{"formula": "KAlGeO4", "sg": "P31c", "xc": "rSCAN", "cell volume (14 atoms) [Å³]": 215.5}
{"formula": "Ga4NPAs2", "sg": "C2", "xc": "GFN1-xTB (tight binding)", "unit cell volume (Z = 4) [Å³]": 653.1}